DFT results

La₂Pd₂Ge [#127] | DFT (r2SCAN) | unit cell volume: 234.8 Å³ | number of atoms in the cell: 10
Fe₇(PO₄)₆ [#2] | r2SCAN+U | unit cell volume: 415.5 Å³ | number of formula units Z: 1 | volume per atom: 11.23 Å³
ZnCdHg3S2Te3 [Pm] | DFT (r2SCAN) | unit cell volume (20 atoms): 600.3 Å³
YAg [#221] | revTPSS | unit cell volume (Z = 1): 46.74 Å³
α-Sn [#227] | DFT (r2SCAN) | unit cell volume: 281.4 Å³ | number of atoms in the cell: 8 | volume per atom: 35.18 Å³
FeCo2B4 [Immm] | DFT (r2SCAN) | unit cell volume: 106.3 Å³ | number of formula units Z: 2
La₂Ni₂O₅ [#65] | r2SCAN+U | unit cell volume (Z = 2): 224.3 Å³
Mg₃CrSe₄ [#221] | DFT (r2SCAN) | unit cell volume: 160.5 Å³ | number of formula units Z: 1 | volume per atom: 20.06 Å³